Calculated properties

When HgSb2 (space group No. 164) is calculated with r2SCAN+rVV10, the unit cell volume is 85.65 Å³ and the number of atoms in the cell is 3.
When YRhWO6 (space group No. 163) is calculated with r2SCAN meta-GGA, the conventional cell volume is 224.1 Å³ and the number of formula units Z is 2.
We ran PBE+U on CoBi2O4 (space group No. 135) and found that its unit cell volume (28 atoms) is 470.7 Å³.
We ran r2SCAN+rVV10 on C12H4Br4Se2S4 (space group No. 2) and found that its conventional cell volume (Z = 1) is 419.3 Å³.
We ran r2SCAN meta-GGA on Fe3Ge2B (space group No. 191) and found that its conventional cell volume is 153.5 Å³ and its number of atoms in the cell is 12.
When LaHf2Cd3In6 (space group No. 12) is calculated with MACE-MPA-0 (machine-learned potential), the cell volume V is 565.5 Å³ and the number of formula units Z is 2.
We ran DFT (PBEsol) on Ca2CuSnN (space group No. 123) and found that its unit-cell volume is 96.62 Å³, its number of atoms in the cell is 5 and its volume per atom is 19.32 Å³.
When zinc-blende cadmium oxide is calculated with MACE-MPA-0 (machine-learned potential), the unit cell volume (Z = 4) is 136.6 Å³ and the volume per atom is 17.08 Å³.
We ran rVV10 on Ba2ZnO2Br2 (space group No. 12) and found that its unit cell volume (14 atoms) is 352.8 Å³.
We ran r2SCAN meta-GGA on Cs2B9C2N7 (space group No. 38) and found that its cell volume (Z = 2) is 615.2 Å³.
When CoNi3Si4 (space group No. 6) is calculated with DFT (PBEsol), the cell volume (8 atoms) is 93.67 Å³ and the volume per atom is 11.71 Å³.
When Ni4MnO5 (space group No. 139) is calculated with r2SCAN+U, the volume of the unit cell (20 atoms) is 190.2 Å³.
When RbMg4As3 (space group No. 123) is calculated with DFT (PBEsol), the volume of the conventional unit cell is 205.5 Å³ and the number of atoms in the cell is 8.
We ran r2SCAN+rVV10 on MgWS4 (space group No. 15) and found that its unit-cell volume (Z = 4) is 522.4 Å³.
We ran r2SCAN meta-GGA on La3Cu3Bi2Sb2 (space group No. 199) and found that its unit cell volume (40 atoms) is 995.6 Å³.
When FeRu7 (space group No. 225) is calculated with DFT (PBEsol), the volume of the conventional unit cell (32 atoms) is 418.0 Å³.
We ran DFT (PBEsol) on BaBeGeO4 (space group No. 8) and found that its cell volume is 201.3 Å³ and its number of formula units Z is 2.
When Cs3F2Cl (space group No. 164) is calculated with HSE06 hybrid DFT, the volume of the conventional unit cell is 194.1 Å³ and the number of formula units Z is 1.
We ran r2SCAN+rVV10 on CsMnAuSe2 (space group No. 67) and found that its unit cell volume (Z = 4) is 559.8 Å³.
When Zn5Cd3S2Se4Te2 (space group No. 8) is calculated with MACE-MPA-0 (machine-learned potential), the volume of the unit cell is 851.9 Å³, the number of formula units Z is 2 and the volume per atom is 26.62 Å³.
We ran DFT (PBEsol) on RuPdGa2 (space group No. 225) and found that its conventional cell volume (Z = 4) is 219.8 Å³.
When SrCuIO6 (space group No. 146) is calculated with r2SCAN+rVV10, the cell volume V (hexagonal axes, Z = 3) is 379.9 Å³.
We ran EAM (force field) on A15 Fe (space group Pm-3n) and found that its unit cell volume is 93.35 Å³, its number of atoms in the cell is 8 and its volume per atom is 11.67 Å³.
When UCuAs2 (space group No. 129) is calculated with r2SCAN meta-GGA, the volume of the conventional unit cell (8 atoms) is 151.9 Å³.
We ran r2SCAN+rVV10 on RuOsP4 (space group No. 10) and found that its unit-cell volume (Z = 1) is 87.60 Å³.
We ran r2SCAN+rVV10 on Rb3NaI2 (space group No. 164) and found that its unit cell volume is 334.1 Å³ and its number of formula units Z is 1.
We ran PET-MAD-S 1.6 (machine-learned potential) on HgF2 (space group Fm-3m) and found that its unit cell volume (Z = 4) is 170.9 Å³.
We ran DFT (PBE) on Lu3Ni2Sn2 (space group No. 57) and found that its unit cell volume is 588.3 Å³ and its number of formula units Z is 4.
We ran MACE-MPA-0 (machine-learned potential) on CoRuCu16 (space group No. 12) and found that its volume of the unit cell is 436.7 Å³ and its number of formula units Z is 2.
We ran PET-OMat-S (machine-learned potential) on alpha-tin and found that its unit cell volume (8 atoms) is 294.6 Å³ and its volume per atom is 36.83 Å³.
We ran r2SCAN meta-GGA on In3Al2As5 (space group No. 160) and found that its unit cell volume (hexagonal axes) is 784.9 Å³ and its number of formula units Z is 3.
We ran PBEsol, at 300 K with vibrations, on the crystal relaxed again in that on vanadium aluminum carbide MAX phase (space group No. 194) and found that its unit cell volume is 94.32 Å³, its number of atoms in the cell is 8 and its volume per atom is 11.79 Å³.